According to r2SCAN with HSE06 band edges, W-site Sb in W2O3(PO4)2 in Pnma, No. 62 (multiplicity 4, Wyckoff letter c, fractional position 0.2, 0.25, 0.6) has an unpaired-spin count for q = +1 of 0.00, an unpaired-spin count for q = 0 of 1 and an unpaired-spin count for q = -1 of 0.00.
According to r2SCAN+rVV10 with HSE06 band edges, Sb-site Sn in stibioclaudetite (SbAsO3) has an unpaired-spin count for q = +1 of 0.00, an unpaired-spin count for q = 0 of 1 and an unpaired-spin count for q = -1 of 0.00.
At the r2SCAN+rVV10 with HSE06 band edges level, Mg-site Li in Mg3CdTe4 in P-43m, No. 215 shows an unpaired-spin count for q = +1 of 0.00, an unpaired-spin count for q = 0 of 1 and an unpaired-spin count for q = -1 of 0.00.
At the r2SCAN+rVV10 with HSE06 band edges level, N on Se's site in GeAsSe in C2/m shows an unpaired-spin count for q = 0 of 1 and an unpaired-spin count for q = -1 of 0.00.
According to r2SCAN+rVV10 with HSE06 band edges, a S-on-Cd antisite defect in CdS in P6_3mc, No. 186 (2b position, fractional coordinates 1/3, 2/3, 0.25) has an unpaired-spin count for q = +2 of 0.00, an unpaired-spin count for q = +1 of 1, an unpaired-spin count for q = 0 of 0.00, an unpaired-spin count for q = -1 of 1 and an unpaired-spin count for q = -2 of 0.00.
According to r2SCAN with HSE06 band edges, Y-site Mn in Ba2Y2O5 in C2/m, No. 12 (remark: further charges may be stable) has an unpaired-spin count for q = +2 of 2, an unpaired-spin count for q = +1 of 3, an unpaired-spin count for q = 0 of 4 and an unpaired-spin count for q = -1 of 5.
According to r2SCAN with HSE06 band edges, a S-site vacancy in La3MgAlS7 in P6_3, No. 173 (multiplicity 6, Wyckoff letter c, fractional position 0.1, 0.58, 0.27) has an unpaired-spin count for q = +2 of 0.00, an unpaired-spin count for q = 0 of 0.00 and an unpaired-spin count for q = -1 of 1.
At the r2SCAN with HSE06 band edges level, Al-site C in C54 RuAl2 (remark: further charges may be stable) shows an unpaired-spin count for q = -1 of 0.00 and an unpaired-spin count for q = -2 of 1.
According to r2SCAN with HSE06 band edges, Ga-site Fe in AuGaS2 in Cc, No. 9 has an unpaired-spin count for q = 0 of 5 and an unpaired-spin count for q = -1 of 4.
According to r2SCAN with HSE06 band edges, a Sn self-interstitial in antiperovskite Ca3SnO (remark: further charges may be stable) has an unpaired-spin count for q = 0 of 0.00, an unpaired-spin count for q = -1 of 1 and an unpaired-spin count for q = -2 of 0.00.
At the r2SCAN with HSE06 band edges level, Ge-site Mn in Ge(SeO3)2 in Pa-3, No. 205 (remark: further charges may be stable) shows an unpaired-spin count for q = 0 of 3, an unpaired-spin count for q = -1 of 4 and an unpaired-spin count for q = -2 of 5.
According to r2SCAN with HSE06 band edges, a Bi-on-Sr antisite defect in SrBi6O4(PO4)4 in P-1, No. 2 has an unpaired-spin count for q = +1 of 0.00, an unpaired-spin count for q = 0 of 1 and an unpaired-spin count for q = -1 of 0.00.
At the r2SCAN+rVV10 with HSE06 band edges level, an I-site vacancy in HfI4 in C2/c, No. 15 (on the 8f position with (x, y, z) = (0.05, 0.37, 0.12)) shows an unpaired-spin count for q = +1 of 0.00 and an unpaired-spin count for q = 0 of 1.
At the r2SCAN with HSE06 band edges level, the H interstitial in AlF3 in Cmcm, No. 63 shows an unpaired-spin count for q = +1 of 0.00, an unpaired-spin count for q = 0 of 1 and an unpaired-spin count for q = -1 of 0.00.
According to r2SCAN+rVV10 with HSE06 band edges, a Sr-site vacancy in Sr6SeS5 in C2/m, No. 12 (crystallographic position 8j, x/a = 0.25, y/b = 0.33, z/c = 0.75) has an unpaired-spin count for q = +2 of 0.00, an unpaired-spin count for q = -1 of 1 and an unpaired-spin count for q = -2 of 0.00.
According to r2SCAN with HSE06 band edges, a Ta self-interstitial in Bi4Ta2O11 in P-1, No. 2 (remark: further charges may be stable) has an unpaired-spin count for q = +5 of 0.00, an unpaired-spin count for q = +4 of 1, an unpaired-spin count for q = +3 of 0.00 and an unpaired-spin count for q = +1 of 0.00.
According to r2SCAN with HSE06 band edges, an Y-site vacancy in trigonal YOF has an unpaired-spin count for q = +3 of 0.00, an unpaired-spin count for q = +2 of 1, an unpaired-spin count for q = +1 of 0.00, an unpaired-spin count for q = -1 of 0.00, an unpaired-spin count for q = -2 of 1 and an unpaired-spin count for q = -3 of 0.00.
At the r2SCAN with HSE06 band edges level, a La-site vacancy in double perovskite La2ZnTiO6 (remark: further charges may be stable) shows an unpaired-spin count for q = +2 of 1, an unpaired-spin count for q = +1 of 0.00 and an unpaired-spin count for q = -3 of 0.00.
According to r2SCAN with HSE06 band edges, Hf-site Sc in monoclinic HfO2 has an unpaired-spin count for q = +1 of 0.00, an unpaired-spin count for q = 0 of 1 and an unpaired-spin count for q = -1 of 0.00.
At the r2SCAN with HSE06 band edges level, a Li self-interstitial in Li5TaO5 in C2/m, No. 12 (remark: further charges may be stable) shows an unpaired-spin count for q = +1 of 0.00 and an unpaired-spin count for q = 0 of 1.
At the r2SCAN with HSE06 band edges level, O-site C in β-SbO2 (on the 8f position with (x, y, z) = (0.19, 0.45, 0.68)) shows an unpaired-spin count for q = +4 of 0.00, an unpaired-spin count for q = +3 of 1, an unpaired-spin count for q = +2 of 0.00, an unpaired-spin count for q = 0 of 2, an unpaired-spin count for q = -1 of 1 and an unpaired-spin count for q = -2 of 0.00.
At the r2SCAN with HSE06 band edges level, Pb vacancy in Pb(OH)I in Pnma shows an unpaired-spin count for q = -1 of 1 and an unpaired-spin count for q = -2 of 0.00.
According to r2SCAN with HSE06 band edges, N on S's site in stannite Cu2ZnGeS4 in I-42m has an unpaired-spin count for q = 0 of 1 and an unpaired-spin count for q = -1 of 0.00.
According to r2SCAN with HSE06 band edges, Si-site Al in BaGa2Si2O8 in C2/c, No. 15 (on the 8f position with (x, y, z) = (0.14, 0.07, 0.9)) (remark: further charges may be stable) has an unpaired-spin count for q = +2 of 1, an unpaired-spin count for q = 0 of 1 and an unpaired-spin count for q = -1 of 0.00.